Ir2BeB2 (I4/mmm) by linear response in r²SCAN → electron-phonon coupling parameter λel-ph 0.18
BaF₆ (Fddd) by DFT-r2SCAN → magnetic moment 0.00 μB/atom
ordered Cs₀.₅Rb₁.₅S (P4̄m2) by DFT-r2SCAN → volumetric mass density 3.08 g/cm3, decomposition energy ΔEd (compound minus competing phases) 13 meV per atom, E_coh 2.68 eV/atom
TiPdBe (Pnma) by DFT-r2SCAN → volumetric mass density 6.85 g/cm3, E_coh 4.65 eV/atom, N(EF) 0.74 per eV per atom